Simulation summary

[r2SCAN with HSE06 band edges] LiTaF6 in R-3, Ta on Li's site: no. of unpaired electrons for defect charge +4 = 0.00, no. of unpaired electrons for defect charge +3 = 1, no. of unpaired electrons for defect charge +2 = 2, no. of unpaired electrons for defect charge +1 = 3, no. of unpaired electrons for defect charge 0 = 2, no. of unpaired electrons for defect charge -1 = 1
[r²SCAN] Sc3Au4Ga2 in C2/m: zz component of the Ga electric-field-gradient tensor in its principal axis system = 12.9 ×10²¹ V/m², η of the EFG at Ga = 0.14, magnitude of the Ga quadrupole coupling constant = 53.3 MHz, position of the highest-frequency peak in the gallium NQR spectrum = 26.7 MHz
[GGA-PBEsol] tetragonal Ga2CuAu4Mn in P4/mmm, No. 123 (remark: not the ground state): density of states within about 0.2 eV of the Fermi energy = 0.321 states/eV per atom, spin polarization near the Fermi level = -3.95 %, maximum local spin moment = 3.714 μB, local orbital moment on the most magnetic species = -0.020 μB
[r2SCAN+rVV10] Tl3Sc3USe8 in R-3m: electron effective mass in the ab plane = 4.8 m₀
[PET-MAD-S 1.6 (machine-learned potential)] cubic CdPt4Ba in F-43m, No. 216, (001) in-plane biaxial strain of +1%: minimum optical phonon frequency ω_min at the Γ point (imaginary modes negative) = 62.34 1/cm
[r²SCAN] orthorhombic Ir5NbTi6 in Immm, No. 71: imaginary part of the interband dielectric function at 3 eV = 18, imaginary part of the interband dielectric function at 5 eV = 15
[r²SCAN] cubic Al2Rh6B in Fm-3m, No. 225: ε′(633 nm) = -1.3, imaginary relative permittivity (2nk) at 633 nm = 33
[r2SCAN+rVV10] rhombohedral Y3LaCa4Se8 in R-3m, No. 166: C11 = 121 GPa, C12 = 33.1 GPa, C13 = 48.6 GPa, C33 = 104 GPa, C44 = 57.9 GPa, C14 = -21.9 GPa
[the study of a defect in HSE06 (in r2SCAN's lattice)] orthorhombic TiCa2O4 in Pbca, No. 61, Mn incorporated on the Ti sublattice (Mn_Ti): E_C − E_D (HSE06) = 3.48 eV, defect acceptor ionization energy E_A − E_V calculated with HSE06 = 2.77 eV, min(E_T − E_V, E_C − E_T) for the deepest defect level in HSE06 = 1.22 eV
[r²SCAN] Sc3Zr3RuTe2 in P-62m: unscreened intraband plasma energy = 2.50 eV, unscreened plasma energy (minimum over polarisation directions) = 1.51 eV, energy of the lowest-lying plasmon = 16.40 eV, −ε_1/ε_2 at 633 nm = 0.02, solar energy absorption of an opaque layer = 45 %, visible light transmittance of a 10 nm film = 31 %
[r2SCAN+rVV10] monoclinic NpAc2Cs3Se6 in C2/m, No. 12: formation energy = -2.00 eV atom⁻¹
[WC] rhombohedral Cr4MgS8 in R-3m, No. 166, Fe incorporated on the Cr sublattice (Fe_Cr) (site 2 of 2), substitution level 1/8 (remark: doubtful: it includes the strain energy of another functional's geometry): substitution energy E_sub = 1.03 eV